First-principles data

ScIn(BO$_{3}$)$_{2}$ (R$\bar{3}$), point defect $\mathrm{N_{O}}$, in the growth limit that most favours this defect
functional: r²SCAN with HSE06 band edges
remark: further charges may be stable
defect formation energy of the 0 charge state for E$_{F}$ at the valence band edge: 2.60 eV
defect formation energy of the -1 charge state for E$_{F}$ at the valence band edge: 5.40 eV

GaAlNAs (P3m1), at 3 GPa
functional: r2SCAN
density of states N(E) averaged over approximately E$_{F}$ ± 0.2 eV: 0.110 states/eV per atom
polarization-averaged intraband plasma energy: 2.300 eV
intraband plasma frequency ω$_{p}$ (E ∥ ab): 2.495 eV
Drude plasma frequency for light polarized along c: 1.850 eV
direction-averaged ρλ: 50.97 10⁻¹⁶ Ω m²
in-plane ρλ product: 40.74 10⁻¹⁶ Ω m²

BiNiO$_{3}$ (bismuth nickelate) (R3)
functional: r²SCAN+U
high-frequency edge of the phonon DOS: 557 cm-1
highest zone-center longitudinal optical phonon frequency: 555 cm-1
phonon band centre: 299 cm-1
Debye temperature from the mean phonon frequency: 574 K
largest frequency gap in the phonon band structure: 21 cm-1
energy of zero-point lattice vibrations: 55.6 meV atom⁻¹

TeO$_{2}$Br$_{2}$ (P4/mmm)
functional: PBEsol
atomic volume: 24.0 Å³ per atom